Calculated properties

Task: estimate the self-consistent phonons (a learned potential corrected by r2SCAN+rVV10, on DFT's structure as the potential relaxed it when warm) result for trisodium bismuthide (Fm-3m).
Answer: vibrational free energy at room temperature from SCPH with an r2SCAN-corrected potential -57.8 meV atom⁻¹, V(300 K) from SCPH with an ML potential corrected to r²SCAN 28.01 Å³/atom and degree of anharmonicity σ at room temperature from SCPH, as relaxed with a machine-learning potential corrected to r²SCAN+rVV10 0.32